Calculated properties

compound & space group & method & result & measured \\
\hline
CeB$_4$ & P4/mbm, #127 & r2SCAN meta-GGA & energy above hull (E$_{hull}$) 0.0 meV/atom; E$_{coh}$ 6.41 eV/atom; electronic density of states at the Fermi level N(E$_F$) 0.56 per eV per atom; bare linear specific-heat coefficient γ$_b$ 6.60 mJ/(mol K²); density 5.80 g/cm^3 & density 5.74 g/cm³ (tetragonal, pycnometry) \\
Ti$_3$P$_2$ & Pnma, #62 & r2SCAN meta-GGA & energy above hull (E$_{hull}$) 0.0 meV/atom; E$_{coh}$ 5.44 eV/atom; electronic density of states at the Fermi level N(E$_F$) 0.51 per eV per atom; bare linear specific-heat coefficient γ$_b$ 6.00 mJ/(mol K²); density 4.52 g/cm^3 & Ti3P2 (phase not stated): density 4.646 g/cm³ (X-ray) \\
Sr2ScZn3Sn4 & P-4m2 & r2SCAN meta-GGA & energy above hull (E$_{hull}$) 50 meV/atom; E$_{coh}$ 2.99 eV/atom; electronic density of states at the Fermi level N(E$_F$) 0.36 per eV per atom; bare linear specific-heat coefficient γ$_b$ 8.4 mJ/(mol K²); density 5.79 g/cm^3; formation energy E$_f$ calculated with spin–orbit coupling (SOC) -0.480 eV/atom & - \\
BaAuBi & P$\bar{6}$m2, #187 & r2SCAN+rVV10 & energy above hull (E$_{hull}$) 27 meV/atom; E$_{coh}$ 3.75 eV/atom; electronic density of states at the Fermi level N(E$_F$) 0.09 per eV per atom; bare linear specific-heat coefficient γ$_b$ 0.66 mJ/(mol K²); density 9.23 g/cm^3; formation energy E$_f$ calculated with spin–orbit coupling (SOC) -0.875 eV/atom & - \\
RbRh2BiSb & I4mm & r2SCAN+rVV10 & energy above hull (E$_{hull}$) 9 meV/atom; E$_{coh}$ 3.98 eV/atom; electronic density of states at the Fermi level N(E$_F$) 0.34 per eV per atom; bare linear specific-heat coefficient γ$_b$ 4.00 mJ/(mol K²); density 7.83 g/cm^3; formation energy E$_f$ calculated with spin–orbit coupling (SOC) -0.397 eV/atom & - \\
C15 MgZn$_2$ & Fd$\bar{3}$m, #227 & r2SCAN meta-GGA & energy above hull (E$_{hull}$) 10 meV/atom; E$_{coh}$ 1.71 eV/atom; electronic density of states at the Fermi level N(E$_F$) 0.18 per eV per atom; bare linear specific-heat coefficient γ$_b$ 1.29 mJ/(mol K²); density 5.34 g/cm^3 & MgZn2 (η', distorted Ni2In (B8_2) type, P21/m): density 4.34 g/cm³ (density from lattice constants, precipitate in Al-Zn-Mg alloy, electron diffraction) \\
WMo14Al & P4/mmm & r2SCAN meta-GGA & energy above hull (E$_{hull}$) 42 meV/atom; E$_{coh}$ 5.67 eV/atom; electronic density of states at the Fermi level N(E$_F$) 0.48 per eV per atom; bare linear specific-heat coefficient γ$_b$ 18.1 mJ/(mol K²); density 10.35 g/cm^3; formation energy E$_f$ calculated with spin–orbit coupling (SOC) -0.021 eV/atom & - \\
SrAu8Al4 & I4/mmm & r2SCAN meta-GGA & energy above hull (E$_{hull}$) 26 meV/atom; E$_{coh}$ 3.81 eV/atom; electronic density of states at the Fermi level N(E$_F$) 0.33 per eV per atom; bare linear specific-heat coefficient γ$_b$ 10.3 mJ/(mol K²); density 12.57 g/cm^3; formation energy E$_f$ calculated with spin–orbit coupling (SOC) -0.473 eV/atom & - \\
CaLaPd$_4$Ge$_2$ & P$\bar{6}$m2, #187 & r2SCAN meta-GGA & energy above hull (E$_{hull}$) 94 meV/atom; E$_{coh}$ 4.53 eV/atom; electronic density of states at the Fermi level N(E$_F$) 0.55 per eV per atom; bare linear specific-heat coefficient γ$_b$ 10.32 mJ/(mol K²); density 7.74 g/cm^3 & - \\
CaSnGe & P3m1, #156 & r2SCAN meta-GGA & energy above hull (E$_{hull}$) 41 meV/atom; E$_{coh}$ 3.59 eV/atom; electronic density of states at the Fermi level N(E$_F$) 0.08 per eV per atom; bare linear specific-heat coefficient γ$_b$ 0.54 mJ/(mol K²); density 4.78 g/cm^3; formation energy E$_f$ calculated with spin–orbit coupling (SOC) -0.514 eV/atom & - \\
Y2Pt5B & Cm & r2SCAN meta-GGA & energy above hull (E$_{hull}$) 65 meV/atom; E$_{coh}$ 6.38 eV/atom; electronic density of states at the Fermi level N(E$_F$) 0.21 per eV per atom; bare linear specific-heat coefficient γ$_b$ 4.00 mJ/(mol K²); density 13.34 g/cm^3; formation energy E$_f$ calculated with spin–orbit coupling (SOC) -0.988 eV/atom & - \\
Ba$_6$P$_2$ON & C2/m, #12 & r2SCAN+rVV10 & energy above hull (E$_{hull}$) 70 meV/atom; E$_{coh}$ 4.14 eV/atom; electronic density of states at the Fermi level N(E$_F$) 0.36 per eV per atom; bare linear specific-heat coefficient γ$_b$ 8.4 mJ/(mol K²); density 5.17 g/cm^3 & - \\
Ni3Cu2 & R-3m & r2SCAN meta-GGA & energy above hull (E$_{hull}$) 20 meV/atom; E$_{coh}$ 4.33 eV/atom; electronic density of states at the Fermi level N(E$_F$) 0.67 per eV per atom; bare linear specific-heat coefficient γ$_b$ 7.85 mJ/(mol K²); density 9.28 g/cm^3 & - \\
YRh$_4$Ga$_3$ & R$\bar{3}$m, #166 & r2SCAN meta-GGA & energy above hull (E$_{hull}$) 23 meV/atom; E$_{coh}$ 5.09 eV/atom; electronic density of states at the Fermi level N(E$_F$) 0.24 per eV per atom; bare linear specific-heat coefficient γ$_b$ 4.48 mJ/(mol K²); density 9.77 g/cm^3 & - \\
HfV$_5$Ga$_6$ & Cmmm, #65 & r2SCAN meta-GGA & energy above hull (E$_{hull}$) 67 meV/atom; E$_{coh}$ 4.21 eV/atom; electronic density of states at the Fermi level N(E$_F$) 0.40 per eV per atom; bare linear specific-heat coefficient γ$_b$ 11.4 mJ/(mol K²); density 7.87 g/cm^3; formation energy E$_f$ calculated with spin–orbit coupling (SOC) -0.312 eV/atom & - \\
Mg$_5$PdAu$_2$ & Pbam, #55 & r2SCAN meta-GGA & energy above hull (E$_{hull}$) 33 meV/atom; E$_{coh}$ 2.97 eV/atom; electronic density of states at the Fermi level N(E$_F$) 0.34 per eV per atom; bare linear specific-heat coefficient γ$_b$ 6.32 mJ/(mol K²); density 7.23 g/cm^3; formation energy E$_f$ calculated with spin–orbit coupling (SOC) -0.537 eV/atom & - \\
Y$_3$Au$_2$Sn$_4$ & C2/m, #12 & r2SCAN meta-GGA & energy above hull (E$_{hull}$) 170 meV/atom; E$_{coh}$ 4.27 eV/atom; electronic density of states at the Fermi level N(E$_F$) 0.42 per eV per atom; bare linear specific-heat coefficient γ$_b$ 8.82 mJ/(mol K²); density 8.24 g/cm^3; formation energy E$_f$ calculated with spin–orbit coupling (SOC) -0.698 eV/atom & - \\
YTiS$_3$ & P2$_1$/c, #14 & r2SCAN meta-GGA & energy above hull (E$_{hull}$) 86 meV/atom; E$_{coh}$ 5.47 eV/atom; electronic density of states at the Fermi level N(E$_F$) 0.04 per eV per atom; bare linear specific-heat coefficient γ$_b$ 0.45 mJ/(mol K²); density 4.10 g/cm^3 & - \\
Y$_3$Mg$_3$PdCuAl & P$\bar{6}$, #174 & r2SCAN meta-GGA & energy above hull (E$_{hull}$) 15 meV/atom; E$_{coh}$ 3.65 eV/atom; electronic density of states at the Fermi level N(E$_F$) 0.82 per eV per atom; bare linear specific-heat coefficient γ$_b$ 17.28 mJ/(mol K²); density 4.44 g/cm^3 & - \\
Mg14MnSb & P-6m2 & r2SCAN meta-GGA & energy above hull (E$_{hull}$) 69 meV/atom; E$_{coh}$ 1.87 eV/atom; electronic density of states at the Fermi level N(E$_F$) 0.40 per eV per atom; bare linear specific-heat coefficient γ$_b$ 15.0 mJ/(mol K²); density 2.44 g/cm^3; formation energy E$_f$ calculated with spin–orbit coupling (SOC) -0.013 eV/atom & - \\
La$_2$MgRuC & P4/mmm, #123 & r2SCAN meta-GGA & energy above hull (E$_{hull}$) 74 meV/atom; E$_{coh}$ 4.92 eV/atom; electronic density of states at the Fermi level N(E$_F$) 0.52 per eV per atom; bare linear specific-heat coefficient γ$_b$ 6.10 mJ/(mol K²); density 5.97 g/cm^3 & - \\
Mg$_2$CoRuAs$_2$ & Ibam, #72 & r2SCAN meta-GGA & energy above hull (E$_{hull}$) 115 meV/atom; E$_{coh}$ 3.77 eV/atom; electronic density of states at the Fermi level N(E$_F$) 0.54 per eV per atom; bare linear specific-heat coefficient γ$_b$ 7.62 mJ/(mol K²); density 6.14 g/cm^3 & - \\
YHfCu4 & P4/mmm & r2SCAN meta-GGA & energy above hull (E$_{hull}$) 85 meV/atom; E$_{coh}$ 4.47 eV/atom; electronic density of states at the Fermi level N(E$_F$) 0.37 per eV per atom; bare linear specific-heat coefficient γ$_b$ 5.16 mJ/(mol K²); density 8.97 g/cm^3; formation energy E$_f$ calculated with spin–orbit coupling (SOC) -0.129 eV/atom & - \\
Mg$_2$AgAu & P4/mmm, #123 & r2SCAN meta-GGA & energy above hull (E$_{hull}$) 14 meV/atom; E$_{coh}$ 2.85 eV/atom; electronic density of states at the Fermi level N(E$_F$) 0.27 per eV per atom; bare linear specific-heat coefficient γ$_b$ 2.56 mJ/(mol K²); density 8.29 g/cm^3; formation energy E$_f$ calculated with spin–orbit coupling (SOC) -0.424 eV/atom & - \\